Simulation summary

crystal & symmetry & functional & remark & result \\
\hline
ZrPtPb & F-43m & DFT-r2SCAN & - & cell volume (Z = 4) 270.6 Å³ \\
BeBr2 & Ibam & DFT-PBE & - & cell volume (12 atoms) 432.1 Å³ \\
Na4SrBr6 & Cmcm & r²SCAN+rVV10 & - & cell volume (Z = 4) 1204 Å³; volume per atom 27.36 Å³ \\
HfZrO4 & P-4m2 & DFT (LDA) & - & cell volume 64.14 Å³; number of atoms in the cell 6 \\
ZnCd2O3 & Cmc21 & r²SCAN+rVV10 & - & cell volume (24 atoms) 345.7 Å³; volume per atom 14.40 Å³ \\
Cd3HgSb4As4 & R3m & SOGGA & - & cell volume (hexagonal axes) 859.4 Å³; number of atoms in the cell 36 \\
Zr4AlC2Se & P-6m2 & DFT-r2SCAN & - & cell volume (Z = 1) 135.8 Å³ \\
Si2N2O & Cmc21 & DFT-PBEsol & - & cell volume (20 atoms) 239.5 Å³ \\
NiWO4 & P2/c & r²SCAN+rVV10 & not the ground state & cell volume (Z = 2) 125.9 Å³ \\
Al2PSb & Cm & DFT-PBEsol & - & cell volume 197.0 Å³; number of formula units Z 2 \\
Zn2SnS4 & I-42m & DFT-r2SCAN & - & cell volume 315.6 Å³; number of formula units Z 2 \\
Al4NPAs2 & P3m1 & DFT-r2SCAN & - & cell volume (Z = 1) 150.9 Å³ \\
SrSe4 & Cmmm & DFT-HSE06 & doubtful: it relaxed to a cell whose proportions differ from the given one's by over 8% & cell volume (Z = 2) 303.7 Å³ \\
CrW3N4 & R-3m & DFT-PBE & - & cell volume (hexagonal axes) 239.4 Å³; number of formula units Z 3; volume per atom 9.974 Å³ \\
Hf2ZrVN4 & P-6m2 & DFT-r2SCAN & - & cell volume (8 atoms) 87.97 Å³; volume per atom 11.00 Å³ \\
In4Al3P7 & R3m & SOGGA11 & - & cell volume (hexagonal axes, 42 atoms) 992.1 Å³ \\
CrAuSe4 & P2/m & DFT-HSE06 & - & cell volume 136.5 Å³; number of atoms in the cell 6 \\
IrTiCu6 & P4/mmm & DFT-r2SCAN & - & cell volume 100.4 Å³; number of atoms in the cell 8; volume per atom 12.55 Å³ \\
Ag2SbSe3 & C2/m & r²SCAN+rVV10 & - & cell volume (Z = 4) 670.8 Å³ \\
MgRu5 & C2/m & DFT-r2SCAN & - & cell volume (Z = 24) 2111 Å³ \\
CoNiGeSi & Pm & DFT-PBEsol & - & cell volume 98.14 Å³; number of formula units Z 2 \\
Ag2CdSTe & P3m1 & PET-OMat-S (machine-learned potential) & - & cell volume 126.2 Å³; number of atoms in the cell 5; volume per atom 25.23 Å³ \\
Ba2BiSbO2Te3 & Cm & DFT-r2SCAN & - & cell volume 546.4 Å³; number of formula units Z 2; volume per atom 30.35 Å³ \\
Y2ScInAl8N12 & Cm & PET-OMAD-S (machine-learned potential) & - & cell volume 577.5 Å³; number of formula units Z 2 \\